{"compound": "tetragonal YSc6Se7S", "space_group": "P-4m2", "system": "pair in the middle configuration", "method": "HSE06", "DOS near EF (about ±0.4 eV) [states/eV per atom]": 0.399}
{"compound": "monoclinic Ti4CoNi3", "space_group": "Cm", "system": "Cm ordering, 50% unlike pairs", "method": "PBEsol", "DOS near EF (about ±0.4 eV) [states/eV per atom]": 0.846}
{"compound": "monoclinic YWO4", "space_group": "C2/c", "system": "point defect Ba_Y, 1 in every 4 substituted", "method": "LDA+U", "DOS near EF (about ±0.4 eV) [states/eV per atom]": 0.323}
{"compound": "Y3Pd2Al7", "space_group": "R-3m", "system": "+2% uniaxial strain along [0001]", "method": "PBEsol", "DOS near EF (about ±0.4 eV) [states/eV per atom]": 0.484, "strain-induced change in total energy [meV per atom]": 3.540, "σ (uniaxial, tension positive) [GPa]": 3.212}
{"compound": "hexagonal Hf4AuGaN2", "space_group": "P-6m2", "method": "r2SCAN", "DOS near EF (about ±0.4 eV) [states/eV per atom]": 0.338}
{"compound": "HfZr5In3N3", "space_group": "Cm", "method": "PBEsol", "DOS near EF (about ±0.4 eV) [states/eV per atom]": 0.402, "G_VRH [GPa]": 86.80, "VRH Young's modulus [GPa]": 216.8, "polycrystalline Poisson's ratio ν (Hill average)": 0.249, "longitudinal sound speed in the polycrystalline material [km/s]": 5.582, "isotropic aggregate VS [km/s]": 3.227}
{"compound": "cubic TaRuCoAl", "space_group": "F-43m", "method": "mBEEF", "DOS near EF (about ±0.4 eV) [states/eV per atom]": 0.338, "electron spin polarization in an energy window around EF [%]": 97.15, "maximum local spin moment [μ_B]": 1.199}
{"compound": "CaC2-type yttrium dicarbide", "method": "r²SCAN-L", "DOS near EF (about ±0.4 eV) [states/eV per atom]": 0.261}
{"compound": "rhombohedral FeCo3Si4", "space_group": "R3", "system": "point defect Ga_Si (next to 6 Co, 1 Fe and 6 Si), 1 in every 16 substituted", "method": "HSE06", "DOS near EF (about ±0.4 eV) [states/eV per atom]": 0.122, "electron spin polarization in an energy window around EF [%]": 96.74, "net magnetic moment of the simulation cell (spin only) [μ_B]": 11, "maximum local spin moment [μ_B]": 0.953}
{"compound": "cubic AlIn3Se4", "space_group": "Pm-3m", "method": "HSE06", "DOS near EF (about ±0.4 eV) [states/eV per atom]": 0.376, "highest Gamma-point phonon wavenumber of the calculated cell [cm⁻¹]": 156.2}
{"compound": "trigonal Hf3TaS7Se", "space_group": "P3m1", "system": "point defect Cl_S (site 4 of 7), 1 in every 28 substituted", "method": "BEEF-vdW", "remark": "doubtful: the average over energy may be far from the value at the Fermi level itself, and can even change the other way", "DOS near EF (about ±0.4 eV) [states/eV per atom]": 0.171}
{"compound": "triclinic Cr2TiNbN4", "space_group": "P1", "method": "HSE06", "DOS near EF (about ±0.4 eV) [states/eV per atom]": 0.173, "maximum local spin moment [μ_B]": 2.484}
{"compound": "orthorhombic Al5N2PSb2", "space_group": "Imm2", "method": "OFR2", "DOS near EF (about ±0.4 eV) [states/eV per atom]": 0.210}
{"compound": "trigonal ZrWMo2S8", "space_group": "P3m1", "system": "point defect In_Mo (site 2 of 2), 1 in every 8 substituted", "method": "r2SCAN", "DOS near EF (about ±0.4 eV) [states/eV per atom]": 0.236}
{"compound": "rhombohedral PtNi3GeSi3", "space_group": "R3", "system": "point defect Pd_Pt, 1 in every 4 substituted", "method": "LDA", "DOS near EF (about ±0.4 eV) [states/eV per atom]": 0.403}
{"compound": "orthorhombic Mn2ZrCSi", "space_group": "Cmcm", "system": "without spin polarization", "method": "PBEsol", "DOS near EF (about ±0.4 eV) [states/eV per atom]": 0.860, "energy difference ΔE with respect to the ferromagnetically initialised state [meV per Mn atom]": 24.04}